1. orthorhombic W₂MoMn₃B₄ [Amm2, orthorhombic]: r2SCAN meta-GGA conventional cell volume 205.2 Å³, number of formula units Z 2, volume per atom 10.26 Å³
2. NiTaO4 [I41md]: HSE06 hybrid DFT conventional cell volume (24 atoms) 255.8 Å³
3. trigonal ordered Cd₀.₅Hg₀.₅Te [P3m1, trigonal]: TPSS conventional cell volume (4 atoms) 145.7 Å³
4. tetragonal PbGe₇ [P4̄m2, tetragonal]: rMS-RPBEl conventional cell volume 204.4 Å³, number of atoms in the cell 8
5. HfAu6Ga [P4/mmm]: PET-OMat-S (machine-learned potential) (remark: doubtful: it relaxed to a cell whose proportions differ from the given one's by over 8%) conventional cell volume 146.8 Å³, number of formula units Z 1, volume per atom 18.35 Å³
6. tetragonal CsRb₂Mg₂Cl₇ [I4/mmm, tetragonal]: r²SCAN+rVV10 conventional cell volume (24 atoms) 652.6 Å³
7. tetragonal Sc₂ZrN₃ [I4/mmm, tetragonal]: SevenNet-l3i5 (machine-learned potential) conventional cell volume 141.1 Å³, number of formula units Z 2
8. cubic ordered Hf₀.₅Zr₀.₅H₂ [Fd3̄m, cubic]: r2SCAN meta-GGA conventional cell volume 857.6 Å³, number of atoms in the cell 96
9. cubic CaGeO3 perovskite [Pm-3m]: r2SCAN meta-GGA conventional cell volume 52.01 Å³, number of atoms in the cell 5
10. triclinic NbCl₄F [P1̄, triclinic]: r²SCAN+rVV10 conventional cell volume (Z = 4) 612.5 Å³
11. tetragonal ordered Ba₀.₂₅Ca₀.₇₅O [P4/mmm, tetragonal]: HSE06 hybrid DFT conventional cell volume (8 atoms) 128.1 Å³
12. hexagonal Sc₃Si₅ [P6̄2m, hexagonal]: r2SCAN meta-GGA conventional cell volume (8 atoms) 133.6 Å³